DFT results

Compound, Space group, Case, Method, Remark, Electron effective mass [m_e]
cubic Cs₂KMoBr₆, Fm3̄m, -, r2SCAN, -, 0.75
orthorhombic Ba₃AlSb₃, Cmce, -, r²SCAN+rVV10, -, 0.61
monoclinic C₁₄H₁₁NO₃, P2₁, -, r²SCAN+rVV10, -, 22.00
orthorhombic PbPtO₃, Cmcm, -, LDA, doubtful: the gap is so narrow that the bands may be inverted, 0.93
monoclinic Ba₃Se₂S, C2/c, -, r²SCAN+rVV10, -, 0.43
orthorhombic K₂SnAs₂, Ibam, +1.6% axial strain along [010] at fixed cross-section, r2SCAN, -, 0.19
triclinic C₂₀H₁₄CuN₁₀O₁₄S₄, P1̄, -, r²SCAN+rVV10, -, 24.00
triclinic LiCN₄H₂O, P1̄, -, r²SCAN+D3(BJ), doubtful, 4.96
RbLiMgBr4, P21/m, -, r²SCAN+rVV10, -, 0.37
trigonal TlSnAsF₆, P3, -, r²SCAN+rVV10, -, 1.10
monoclinic ZrSnGeSiO₈, Pm, -, PBEsol, -, 0.39
Ca2MgBr6, C2/m, -, r²SCAN+rVV10, -, 0.42